DFT results

Compound; Symmetry; Functional; net magnetization [μB per atom]
Fe3Se; Cmcm, #63; hybrid DFT (HSE06); 2.43